When a (0 0 1) slab of Ga$_{2}$Sr$_{3}$O$_{6}$ (I4/mmm) (slab: large) is calculated with the study of adsorption in HSE06+D4 (starting from r2SCAN's structures), the CO adsorption energy (HSE06+D4) is -0.26 eV.